Calculated properties

When ordered BeTe0.5Se0.5 (No. 115) is calculated with r2SCAN+rVV10, the unit-cell volume is 78.72 Å³ and the number of atoms in the cell is 4.
When La5SeP4 (No. 166) is calculated with r2SCAN, the unit cell volume (hexagonal axes) is 841.9 Å³, the number of atoms in the cell is 30 and the volume per atom is 28.06 Å³.
When La5Nb2O12 (No. 12) is calculated with MACE-MPA-0 (machine-learned potential), the unit-cell volume (38 atoms) is 597.8 Å³.
When TiNb3S8 (No. 164) is calculated with GFN1-xTB (tight binding) (remark: doubtful: it relaxed to a cell whose proportions differ from the given one's by over 8%), the unit cell volume (12 atoms) is 186.4 Å³.
We ran r2SCAN on Gd2Co2Al (No. 71) and found that its volume of the conventional unit cell is 192.1 Å³, its number of formula units Z is 2 and its volume per atom is 19.21 Å³.
We ran r2SCAN on HfW3N4 (Pm-3m) and found that its conventional cell volume is 83.92 Å³, its number of atoms in the cell is 8 and its volume per atom is 10.49 Å³.
We ran PET-OMat-S (machine-learned potential) on Cu2SiO3 (No. 44) and found that its volume of the unit cell is 132.9 Å³ and its number of atoms in the cell is 12.
We ran rev-vdW-DF2 on Mg2SnGeO4 (No. 8) and found that its conventional cell volume (16 atoms) is 208.1 Å³.
When TiIr (No. 65) is calculated with rMS-RPBEl, the unit cell volume (8 atoms) is 118.7 Å³.
When NbWMo2 (No. 216) is calculated with LAK, the cell volume (Z = 4) is 270.1 Å³ and the volume per atom is 16.88 Å³.
When GaAlNP (No. 156) is calculated with LDA, the conventional cell volume is 117.1 Å³ and the number of formula units Z is 2.
When Rb2AuH5 (No. 107) is calculated with HISS, the volume of the conventional unit cell (16 atoms) is 318.4 Å³ and the volume per atom is 19.90 Å³.
We ran PBE+D3(BJ) on Ga6Te2SSe3 (P321) and found that its unit cell volume is 622.3 Å³ and its number of atoms in the cell is 24.
We ran MACE-MPA-0 (machine-learned potential) on Cr4CoNiB4 (Pmmm) and found that its unit cell volume (10 atoms) is 86.92 Å³ and its volume per atom is 8.692 Å³.
We ran r2SCAN+rVV10 on Hf3VTe2 (C2/m) and found that its unit cell volume (Z = 4) is 541.0 Å³.
When Pd3O4 (No. 65) is calculated with r2SCAN+rVV10, the cell volume (Z = 2) is 171.6 Å³.
We ran HSE06+D3 on GaAl2Se3 (No. 12) (remark: doubtful: the cell may not be fully relaxed) and found that its unit cell volume is 600.1 Å³ and its number of atoms in the cell is 24.
We ran rVV10 on Bi3SbSe6 (No. 6) and found that its unit-cell volume is 295.8 Å³ and its number of formula units Z is 1.
We ran r2SCAN on Ga4SiGe3O14 (No. 166) and found that its unit cell volume (hexagonal axes, 66 atoms) is 617.7 Å³.
When HfZrSn2Te8 (No. 119) is calculated with MACE-MPA-0 (machine-learned potential), the volume of the unit cell is 854.0 Å³, the number of formula units Z is 2 and the volume per atom is 35.58 Å³.
When MgTiPdIn (No. 99) is calculated with r2SCAN, the conventional cell volume is 72.75 Å³ and the number of formula units Z is 1.
When SnTeSe (No. 31) is calculated with PET-OMat-S (machine-learned potential) (remark: doubtful: it relaxed to a cell whose proportions differ from the given one's by over 8%), the unit cell volume is 201.0 Å³ and the number of atoms in the cell is 6.
We ran PET-OMat-S (machine-learned potential) on Pd2AgSn (No. 123) and found that its unit cell volume (Z = 1) is 69.02 Å³ and its volume per atom is 17.25 Å³.
When MgFeAlO4 (No. 74) is calculated with PBEsol (remark: not the ground state), the conventional cell volume (28 atoms) is 276.8 Å³.
We ran BEEF-vdW on Pd5In2Cu (No. 139) and found that its unit cell volume is 265.2 Å³ and its number of formula units Z is 2.
We ran HSE06 on La2RhNiB2N2 (No. 115) and found that its unit cell volume is 106.6 Å³ and its number of formula units Z is 1.
When Y3ThN4 (No. 65) is calculated with r2SCAN, the unit cell volume is 246.2 Å³ and the number of atoms in the cell is 16.
We ran CHGNet 0.3.0 (machine-learned potential) on Gd2BiO2 (No. 139) and found that its conventional cell volume (Z = 2) is 208.5 Å³ and its volume per atom is 20.85 Å³.
When EuBeSiO4 (Cc) is calculated with PBE, the volume of the conventional unit cell (Z = 4) is 342.7 Å³.
We ran PBE on tantalum monoboride (No. 63) and found that its unit cell volume is 90.88 Å³, its number of formula units Z is 4 and its volume per atom is 11.36 Å³.
We ran PBEsol on ZnGa4Al5 (P2/m) and found that its unit cell volume (Z = 1) is 163.9 Å³.
When Ni2Ta9S6 (No. 189) is calculated with r2SCAN, the volume of the unit cell (17 atoms) is 301.8 Å³.